Calculated properties

| compound | symmetry | method | spectral reflectance R(λ) at 450 nm [%] | spectral reflectance R(λ) at 550 nm [%] | spectral reflectance R(λ) at 633 nm [%] | spectral reflectance R(λ) at 650 nm [%] |
|---|---|---|---|---|---|---|
| La2MgIn9 | P4/mmm | r²SCAN | 74 | 77 | 79 | 79 |